compound & symmetry & theory & remark & result \\
\hline
CuAuO$_{2}$ & R$\bar{3}$m & PBE & - & unit-cell volume (hexagonal axes) 176.6 Å³; number of formula units Z 3; volume per atom 14.72 Å³ \\
NbTa2W3 & P4/mmm & PBEsol & - & unit-cell volume 98.99 Å³; number of formula units Z 1 \\
Ta$_{3}$Nb$_{3}$CN$_{5}$ & Cm & PET-OMAD-S (machine-learned potential) & - & unit-cell volume 252.0 Å³; number of atoms in the cell 24; volume per atom 10.50 Å³ \\
C$_{7}$H$_{9}$NO$_{2}$S & P1 & rVV10 & doubtful: the cell isn't fully relaxed & unit-cell volume 381.7 Å³; number of formula units Z 2 \\
Ca(BF$_{4}$)$_{2}$ & I4$_{1}$/acd & r2SCAN & - & unit-cell volume 1216 Å³; number of atoms in the cell 88 \\
Ca$_{5}$Au$_{2}$ & C2/c & r2SCAN & - & unit-cell volume 887.6 Å³; number of atoms in the cell 28 \\
SrCaPI & R3m & HSE06 & - & unit-cell volume (hexagonal axes, Z = 3) 388.0 Å³ \\
Mo$_{2}$Nb$_{2}$CN & P3m1 & r2SCAN & - & unit-cell volume (6 atoms) 78.97 Å³ \\
HO & P41212 & LDA & - & unit-cell volume (Z = 8) 100.9 Å³ \\
GeSi$_{5}$C$_{2}$ & Pmm2 & PBEsol & - & unit-cell volume 118.0 Å³; number of formula units Z 1 \\
Ti$_{2}$NbCN$_{2}$ & Imm2 & PET-OMAD-S (machine-learned potential) & - & unit-cell volume (12 atoms) 119.2 Å³ \\
BaTaWO$_{6}$ & F$\bar{4}$3m & r2SCAN & - & unit-cell volume 494.6 Å³; number of atoms in the cell 36 \\
ordered Cs$_{0.25}$Rb$_{0.75}$O & C2 & MACE-MPA-0 (machine-learned potential) & - & unit-cell volume (16 atoms) 396.1 Å³ \\
NiAl$_{2}$ZrN$_{4}$ & P3m1 & r2SCAN & - & unit-cell volume 848.8 Å³; number of formula units Z 10 \\
TiAl & P4/nmm & optB86b-vdW & - & unit-cell volume (4 atoms) 65.37 Å³ \\
LiNbO$_{3}$ & P4mm & PBE & - & unit-cell volume (Z = 1) 64.33 Å³ \\
FeAlGe & Pnma & r2SCAN & - & unit-cell volume 156.7 Å³; number of formula units Z 4 \\
ZrH$_{2}$I$_{2}$Br$_{2}$ & C2/m & r2SCAN+rVV10 & - & unit-cell volume (14 atoms) 398.4 Å³ \\
Cs$_{2}$TeI$_{4}$Br$_{2}$ & I4/mmm & r2SCAN+rVV10 & - & unit-cell volume (Z = 2) 748.6 Å³ \\
ordered Sn$_{0.5}$Ge$_{0.5}$S$_{2}$ & C2/m & r2SCAN+rVV10 & - & unit-cell volume (24 atoms) 554.4 Å³; volume per atom 23.10 Å³ \\
SrCuSb & P6$_{3}$/mmc & vdW-DF3-opt1 & - & unit-cell volume (Z = 2) 151.5 Å³ \\
Ti$_{5}$Co$_{6}$Cu & Immm & r2SCAN & - & unit-cell volume 297.9 Å³; number of atoms in the cell 24; volume per atom 12.41 Å³ \\
MnO2 & I41/amd & PET-OMat-S (machine-learned potential) & not the ground state & unit-cell volume (Z = 4) 130.5 Å³; volume per atom 10.87 Å³ \\
KTaO3 & Pm-3m & LDA & - & unit-cell volume 61.53 Å³; number of atoms in the cell 5; volume per atom 12.31 Å³ \\